Q: What does r2SCAN+U give for langasite-type Sr3Fe3SbSi2O14?
A: The mean net atomic charge of Sr from Bader analysis is 1.68 e, the mean net atomic charge of Fe from Bader analysis is 1.89 e, the mean net atomic charge of Sb from Bader analysis is 3.08 e, the mean net atomic charge of Si from Bader analysis is 3.30 e and the mean net atomic charge of O from Bader analysis is -1.46 e.